Calculated properties

formula  symmetry  system  theory  result
α-CdSO4  -  -  r2SCAN  bulk modulus B0 69 GPa
Cu11 La3  Immm  -  r2SCAN  theoretical band-gap energy 0.00 eV
Cs1 Na1 Pd1 Sb2  Cmcm  -  r2SCAN+rVV10  mean atoms-in-molecules (AIM) charge on Cs 0.69 e; mean atoms-in-molecules (AIM) charge on Na 0.83 e; mean atoms-in-molecules (AIM) charge on Pd -0.56 e; mean atoms-in-molecules (AIM) charge on Sb -0.48 e
Ca1 H6 Lu1 Na1  P-6  +0.8% biaxial strain in the (11-20) plane  BEEF-vdW  electron effective mass 1.10 m_0
Co2 Ni3 Ti4  C2/m  -  r2SCAN  density of states at the Fermi level 0.66 per eV per atom
1L PtSe2 in contact with Al (100)  -  -  r2SCAN+rVV10  unrelaxed W_sep 0.576 J m-2; interfacial spacing 2.554 angstrom; WF of the contact 4.408 eV; ΔE_vac on adding the sheet 0.517 eV
Br5 C1 K2 O1 Os1(001) slab  Pnma  top layer O, then Br, C, Br, Br and 2 K  r2SCAN+rVV10  shift of the outer O atoms toward the vacuum, relative to the slab midplane 0.09 angstrom
Cs5I4Cl  Immm  -  r2SCAN+rVV10  volume per atom 53.3 Å3/atom